{"compound": "tetragonal Fe3B", "space_group": "I-4", "method": "r2SCAN", "site moments (B) [μB]": -0.22}
{"compound": "LaMn6Sn4Ge2", "space_group": "P6/mmm", "method": "r2SCAN", "site moments (La) [μB]": -0.12, "site moments (Mn) [μB]": 3.77, "site moments (Ge) [μB]": -0.17}